Simulation summary

At the r²SCAN+rVV10 level, Ga2SnBi2 (space group I4/mmm) shows an energy above the hull (EAH) of 176 meV per atom, a cohesive energy of 2.75 eV/atom, a DOS(E_F) of 0.44 per eV per atom, a Sommerfeld constant without mass enhancement of 5.15 mJ/(mol K²), a calculated density of 8.72 g cm⁻³ and a formation enthalpy with spin-orbit coupling of 0.186 eV/atom.
According to DFT-r2SCAN, La2Nb2N3 (space group C2/m) has an energy above the hull (EAH) of 72 meV per atom, a cohesive energy of 6.27 eV/atom, a DOS(E_F) of 0.53 per eV per atom, a Sommerfeld constant without mass enhancement of 8.75 mJ/(mol K²) and a calculated density of 7.29 g cm⁻³.
According to r²SCAN+rVV10, CsAgPaTe4 (space group P21/m) has an energy above the hull (EAH) of 41 meV per atom, a cohesive energy of 3.81 eV/atom, a DOS(E_F) of 0.19 per eV per atom, a Sommerfeld constant without mass enhancement of 3.15 mJ/(mol K²), a calculated density of 6.87 g cm⁻³ and a formation enthalpy with spin-orbit coupling of -0.847 eV/atom.
According to DFT-r2SCAN, triclinic SnAg2AsSe4 (space group P1) has an energy above the hull (EAH) of 54 meV per atom, a cohesive energy of 2.94 eV/atom, a DOS(E_F) of 0.46 per eV per atom, a Sommerfeld constant without mass enhancement of 8.72 mJ/(mol K²), a calculated density of 6.43 g cm⁻³ and a formation enthalpy with spin-orbit coupling of -0.192 eV/atom.
According to DFT-r2SCAN, triclinic Au4AgPd (space group P-1) has an energy above the hull (EAH) of 17 meV per atom, a cohesive energy of 3.52 eV/atom, a DOS(E_F) of 0.28 per eV per atom, a Sommerfeld constant without mass enhancement of 3.96 mJ/(mol K²), a calculated density of 16.27 g cm⁻³ and a formation enthalpy with spin-orbit coupling of -0.076 eV/atom.
At the PBEsol+DMFT level, monoclinic Ru3Co5Zr6Mg2 (space group Pm) shows a γ of 36.18 mJ/(mol K²).
At the DFT-r2SCAN level, tetragonal Zn6MoTi (space group P4/mmm) shows an energy above the hull (EAH) of 0.0 meV per atom, a cohesive energy of 2.56 eV/atom, a DOS(E_F) of 0.36 per eV per atom, a Sommerfeld constant without mass enhancement of 6.80 mJ/(mol K²) and a calculated density of 7.82 g cm⁻³.
According to DFT-r2SCAN, rhombohedral Ru4Zr3Sb (space group R-3m) has an energy above the hull (EAH) of 57 meV per atom, a cohesive energy of 6.21 eV/atom, a DOS(E_F) of 0.58 per eV per atom, a Sommerfeld constant without mass enhancement of 10.88 mJ/(mol K²), a calculated density of 9.71 g cm⁻³ and a formation enthalpy with spin-orbit coupling of -0.606 eV/atom.
According to r²SCAN+rVV10, monoclinic La4AsPSe2 (space group P2/m) has an energy above the hull (EAH) of 0.0 meV per atom, a cohesive energy of 5.73 eV/atom, a DOS(E_F) of 0.40 per eV per atom, a Sommerfeld constant without mass enhancement of 7.52 mJ/(mol K²) and a calculated density of 6.00 g cm⁻³.
According to DFT-r2SCAN, tetragonal Ga3Pd12Mo (space group P4/mmm) has an energy above the hull (EAH) of 38 meV per atom, a cohesive energy of 4.33 eV/atom, a DOS(E_F) of 0.58 per eV per atom, a Sommerfeld constant without mass enhancement of 21.8 mJ/(mol K²) and a calculated density of 11.15 g cm⁻³.
According to DFT-r2SCAN, LaCo5 (space group Imma) has an energy above the hull (EAH) of 65 meV per atom, a cohesive energy of 4.55 eV/atom, a DOS(E_F) of 0.78 per eV per atom, a Sommerfeld constant without mass enhancement of 11.04 mJ/(mol K²) and a calculated density of 8.19 g cm⁻³. When LaCo5 (CaCu5 type, P6/mmm) is measured, the density is 7.983 g/cm³ (X-ray density).
According to PBEsol+DMFT, tetragonal RhIrCr2Nb4 (space group P4/mmm) has a γ of 14.480 mJ/(mol K²).
According to r²SCAN, harmonic, Sc4SiSe3 (space group I4/mmm) (element: Si) has a ratio of the frequencies just above and just below the lowest phonon gap in r2SCAN (1 for a gapless spectrum) of 1.22, a r2SCAN-calculated energy of zero-point motion of 35.0 meV per atom, a vib. entropy (298 K, r2SCAN) of 242.4 J/(mol K), an average vibrational frequency of Si (r2SCAN) of 299 1/cm, a silicon mean force constant ⟨F⟩ calculated with r2SCAN of 158 N/m and a r2SCAN rms vibrational amplitude of Si per Cartesian direction at 0 K of 0.0484 Å.
According to DFT-r2SCAN, orthorhombic AlZnAg2 (space group Pmm2) has an energy above the hull (EAH) of 27 meV per atom, a cohesive energy of 2.72 eV/atom, a DOS(E_F) of 0.26 per eV per atom, a Sommerfeld constant without mass enhancement of 2.48 mJ/(mol K²) and a calculated density of 7.97 g cm⁻³.
At the DFT-r2SCAN level, cubic V3Te (space group Pm-3n) shows a constant-volume heat capacity (Cv, 50 K) of 13.6 J/(mol K), a constant-volume heat capacity (Cv, 100 K) of 47.2 J/(mol K), a constant-volume heat capacity (Cv, 200 K) of 80.4 J/(mol K), a constant-volume heat capacity (Cv, 298 K) of 90.4 J/(mol K), a constant-volume heat capacity (Cv, 600 K) of 97.2 J/(mol K) and a constant-volume heat capacity (Cv, 1000 K) of 98.8 J/(mol K).
According to DFT-r2SCAN, Y2Ir3Al9 (space group C2/c) has an energy above the hull (EAH) of 0.0 meV per atom, a cohesive energy of 5.36 eV/atom, a DOS(E_F) of 0.30 per eV per atom, a Sommerfeld constant without mass enhancement of 10.1 mJ/(mol K²), a calculated density of 7.14 g cm⁻³ and a formation enthalpy with spin-orbit coupling of -0.934 eV/atom.
According to r²SCAN+rVV10, rhombohedral Y8Si3AsTe4 (space group R-3m) has an energy above the hull (EAH) of 0.0 meV per atom, a cohesive energy of 5.34 eV/atom, a DOS(E_F) of 0.17 per eV per atom, a Sommerfeld constant without mass enhancement of 6.4 mJ/(mol K²), a calculated density of 5.29 g cm⁻³ and a formation enthalpy with spin-orbit coupling of -1.444 eV/atom.
According to PBEsol+DMFT, hexagonal ordered V2Ge0.5Si0.5N (space group P-6m2) has a γ of 12.828 mJ/(mol K²).
At the DFT-r2SCAN level, monoclinic TaTi5 (space group Cm) shows an energy above the hull (EAH) of 55 meV per atom, a cohesive energy of 5.18 eV/atom, a DOS(E_F) of 1.02 per eV per atom, a Sommerfeld constant without mass enhancement of 14.40 mJ/(mol K²), a calculated density of 6.66 g cm⁻³ and a formation enthalpy with spin-orbit coupling of 0.052 eV/atom.
At the PET-OMAD-S (machine-learned potential) level, CaIn2P2 (space group R-3m) shows a lowest zone-center optical phonon frequency (negative if imaginary) of 62.37 1/cm, an α_V/3 (300 K) of 11.03 10⁻⁶/K, an α_⊥c(300 K) of 12.68 10⁻⁶/K, a linear thermal expansivity along c at 300 K of 7.720 10⁻⁶/K, a Grüneisen coefficient at a temperature of 300 K of 1.167 and a Cp (300 K) of 117.40 J/(mol K).
At the DFT-r2SCAN level, tetragonal Au5MgGe (space group P4/mmm) shows an energy above the hull (EAH) of 62 meV per atom, a cohesive energy of 3.42 eV/atom, a DOS(E_F) of 0.33 per eV per atom, a Sommerfeld constant without mass enhancement of 5.53 mJ/(mol K²), a calculated density of 14.11 g cm⁻³ and a formation enthalpy with spin-orbit coupling of -0.182 eV/atom.
According to DFT-r2SCAN, tetragonal In4Ba (space group I4/mmm) has an energy above the hull (EAH) of 0.0 meV per atom, a cohesive energy of 2.84 eV/atom, a DOS(E_F) of 0.19 per eV per atom, a Sommerfeld constant without mass enhancement of 2.25 mJ/(mol K²) and a calculated density of 6.53 g cm⁻³.
At the DFT-r2SCAN level, orthorhombic AuCu6Si (space group Amm2) shows an energy above the hull (EAH) of 58 meV per atom, a cohesive energy of 3.94 eV/atom, a DOS(E_F) of 0.27 per eV per atom, a Sommerfeld constant without mass enhancement of 5.12 mJ/(mol K²), a calculated density of 10.16 g cm⁻³ and a formation enthalpy with spin-orbit coupling of -0.017 eV/atom.
According to r²SCAN+rVV10, La3GaTe2 (space group Fddd) has an energy above the hull (EAH) of 33 meV per atom, a cohesive energy of 4.91 eV/atom, a DOS(E_F) of 0.35 per eV per atom, a Sommerfeld constant without mass enhancement of 4.92 mJ/(mol K²), a calculated density of 6.19 g cm⁻³ and a formation enthalpy with spin-orbit coupling of -1.449 eV/atom.